DFT results

According to r2SCAN+rVV10, Cu$_{3}$K$_{4}$Br$_{10}$ [I4/mmm, #139] has an energy above the convex hull of 23 meV/atom, an energy of cohesion of 2.95 eV atom⁻¹, a DOS(E$_{F}$) of 0.29 per eV per atom, a bare Sommerfeld coefficient of 11.7 mJ/(mol K²) and a mass density of 4.10 g cm⁻³.